non-crystalline SiO₂, Sb_Si center, mean over sites by HSE (remark: this method failed its lab check; a learned potential made the glass; HSE06 spreads holes too much in silica) -> effective on-site correlation energy U at charge 0 0.74 eV
amorphous Ta2O5, P on Ta's site, mean over sites by HSE (remark: this method failed its lab check; a learned potential made the glass; only 1 of 6 sites gave a value) -> effective on-site correlation energy U at charge -1 -1.71 eV